{"formula": "ScTaCN", "sg": "P4/nmm", "xc": "a learned potential, harmonic, at constant volume, without any electrons' part, on a structure that the potential relaxed and DFT didn't", "harmonic phonon heat capacity at 298 K calculated with a machine-learned potential [J/(mol K)]": 72.4}
{"formula": "calcium molybdenum phosphide (CaMo₃P)", "sg": "P3̄m1", "xc": "PET-MAD, harmonic, at constant volume, on a structure that the potential relaxed and DFT didn't", "harmonic phonon heat capacity at 298 K calculated with a machine-learned potential [J/(mol K)]": 116.5}
{"formula": "strontium hafnium cobalt phosphide (SrHf₂CoP₄)", "sg": "C2/m", "xc": "PET-OMat, harmonic, at constant volume, on a structure that the potential relaxed and DFT didn't", "harmonic phonon heat capacity at 298 K calculated with a machine-learned potential [J/(mol K)]": 180.8}
{"formula": "copper gallium phosphide (CuGaP)", "sg": "Pmm2", "xc": "PET-MAD, harmonic, at constant volume, on a structure that the potential relaxed and DFT didn't", "harmonic phonon heat capacity at 298 K calculated with a machine-learned potential [J/(mol K)]": 67.5}